Computed values

Crystal; Symmetry; Method; Result; measured
Li4AgI5 (lithium silver iodide); R3m, #160; HSEsol; calculated bandgap 3.63 eV; -
LiCdO; R-3m; r2SCAN; average electron effective mass 0.21 m_0; -
BaSi; Cmcm; PBE; "electronic density of states near the Fermi level (within about 0.2 eV) 0.328 states/eV per atom; avg. Fermi velocity vF 3.276 10⁵ m/s"; -
In-Cu compound In2Cu; P-3m1, #164; PBEsol; volume 20.0 Å³ per atom; -
TaWSi4 (tantalum tungsten silicide); Cmmm, #65; PBEsol; "electronic density of states near the Fermi level (within about 0.2 eV) 0.234 states/eV per atom; isotropically averaged Drude plasma energy 4.317 eV; ρ × λ (directional average) 17.74 10⁻¹⁶ Ω m²"; -
NaMnSi2O6; C2/c; r²SCAN+U; density 3.59 g/cc; density = 3.51 g/cm³ (clinopyroxene)
Cr3O4; I41/amd; r²SCAN+U; "highest magnetic moment on any atom 3.02 Bohr magnetons; μ_0M_s 0.00 T"; -
InBr3 (indium bromide); C2/m, #12; r²SCAN+rVV10; "dimensionless Fröhlich parameter α (electrons) 1.85; binding energy of the large electron polaron 39.5 meV; hole Fröhlich polaron binding energy E_pol 88.8 meV; ⟨ħω_LO⟩ 21 meV; static dielectric constant used in the polaron calculation 7.0"; -
Gd-Cu-Ga compound GdCuGa; Pnma, #62; r2SCAN; K0 81 GPa; -
Na2LiNiH6; Fm-3m; PBE; ΔEf -0.18 eV per atom; -
NbTi3N4 (niobium titanium nitride); Cmmm, #65; GFN1-xTB (tight binding); lowest optical phonon frequency at Γ (imaginary shown as negative) -64.27 cm^-1; -
ScZrN2 (scandium zirconium nitride); P4/mmm, #123; PBEsol; 300 K nanowire resistivity for a square cross section 8 nm on a side 18.3 μΩ cm; -
YTlSSe; R3m; revPBE; calculated bandgap 1.48 eV; -
PbRuO(BO3); Pnma, #62; r2SCAN; calculated bandgap 0.29 eV; -
TiWRuC (titanium tungsten ruthenium carbide); P63mc, #186; PBEsol; K0 270 GPa; -
CsAgCd2Te3 (cesium silver cadmium telluride); P42/mmc, #131; r²SCAN+rVV10; ΔEf -0.59 eV per atom; -